Calculated properties

Compound; Space group; Method; Result
SnO2; P6222; DFT-r2SCAN; "volume of the unit cell 204.6 Å³; number of formula units Z 3"
ordered Ga0.5Al0.5Sb0.25As0.75; #160; DFT-PBE; volume of the unit cell (hexagonal axes, 24 atoms) 606.4 Å³
Cu11Ni4Co; #166; DFT-r2SCAN; volume of the unit cell (hexagonal axes, Z = 3) 534.2 Å³
Zn3MgO4; #8; DFT-PBE; "volume of the unit cell 196.6 Å³; number of formula units Z 2"
Al2Pd4Mg3; #164; r²SCAN-L; "volume of the unit cell 139.4 Å³; number of formula units Z 1"
Mn3Al9Si; P63/mmc; DFT-r2SCAN; "volume of the unit cell (26 atoms) 371.0 Å³; volume per atom 14.27 Å³"
Na2Te; Fm-3m; DFT (LDA); "volume of the unit cell (Z = 4) 359.6 Å³; volume per atom 29.96 Å³"
SrCuScTe3; Pnma; DFT-r2SCAN; "volume of the unit cell 673.7 Å³; number of atoms in the cell 24"
GeSb2Se4; #119; DFT (LDA); volume of the unit cell (14 atoms) 350.4 Å³
C2H4N2S2; #14; HSE06+D3; "volume of the unit cell (Z = 2) 250.0 Å³; volume per atom 12.50 Å³"
CdY2Ag; P4/mmm; PET-OMat-S (machine-learned potential); "volume of the unit cell 101.0 Å³; number of formula units Z 1"
Ir2TaYSb2; #31; DFT-HSE06; "volume of the unit cell (Z = 2) 254.2 Å³; volume per atom 21.19 Å³"
Pu3LiK2O12; #166; DFT-r2SCAN; volume of the unit cell (hexagonal axes, Z = 3) 890.5 Å³
KSnTa2O6; Fm-3m; MS2; "volume of the unit cell 515.6 Å³; number of atoms in the cell 40"
Ge2ScBiSeTe4; #8; DFT-PBE; "volume of the unit cell 565.6 Å³; number of atoms in the cell 18; volume per atom 31.42 Å³"
VN; P63mc; SCAN; "volume of the unit cell 42.14 Å³; number of formula units Z 2; volume per atom 10.54 Å³"